DFT results

| formula | space group | case | functional | result |
|---|---|---|---|---|
| NiTaO4 | I41md | - | HSE06 | volume 11 Å³/atom |
| BaCaSi | Pnma | - | r²SCAN | density 3.44 g/cm³; energy above competing phases -39 meV/atom; cohesive energy 3.46 eV/atom |
| BaAu2Sn4 | P42/mnm | Mössbauer hyperfine parameters of 119Sn | r²SCAN | isomer shift against CaSnO3 or SnO2 (Sn) 2.54 mm/s; quadrupole splitting (Sn) 0.75 mm/s; field gradient Vzz (Sn) -8.88 ×10²¹ V/m²; field gradient's asymmetry (Sn) 0.35 |
| BaZrGeO5 | C2/c | - | r²SCAN | volume 15 Å³/atom |